R-3m B6O(01-12) on I4/mcm Ba3SiO5(110) / r2SCAN+rVV10 / W_sep: 2.32 J m-2 / shortest distance across the interface: 1.44 Å / interfacial dipole: 3.33 eV
Zn2PtPdO4 (space group #166), 2 + 2 superlattice / MACE-MPA-0 (machine-learned potential) / mean atomic volume: 12.0 Å3/atom